Task: estimate the DFT (r2SCAN) result for TiP-type ZrAs (P63/mmc) (+3.6% shear strain between [11-20] and [0001]).
Answer: electron-phonon coupling parameter 0.256 and electronic mean free path at room temperature 7.395 nm

Q: What does r²SCAN+rVV10 give for orthorhombic C14H20CaO2 (Fdd2)?
A: The density is 1.32 g/cm^3.

Task: estimate the r²SCAN with HSE06 band edges result for Mo_{As} in triclinic Ag2VO2(AsO4) (P-1) (in the growth that favours it most).
Answer: formation energy with the Fermi level at midgap 0.59 eV

Task: estimate the DFT (r2SCAN) result for Mo72Ni28 glass (at.%) (remark: a learned potential made the glass).
Answer: density 9.84 g/cm^3

Q: What does DFT (PBEsol) give for monoclinic ordered NbSe0.5S0.5 (Cm) (+1% biaxial strain in the (001) plane)?
A: The cell volume per atom is 16.5 Å3/atom.

Q: What does hybrid DFT (HSE06) give for monoclinic ordered Sc0.25In0.25Al0.5N (C2/m)?
A: The computed E_g^dir is 3.288 eV.

Q: What does r²SCAN+rVV10 give for the (010) monoclinic C10H12MnN2O6 surface (C2/c) (2 H (out of O2H2) termination above 2 O (out of O2H2) and 2 H)?
A: The on-site magnetic moment μ of the outermost Mn atoms is 3.98 μB.

Task: estimate the DFT (r2SCAN) result for rhombohedral Ca2BiIrO6 (R-3).
Answer: EFG tensor eigenvalue V_zz for O 8.96 ×10²¹ V/m², (V_xx − V_yy)/V_zz at the O site 0.38, unsigned quadrupole coupling constant (QCC) of O 5.55 MHz and highest O NQR frequency 1.62 MHz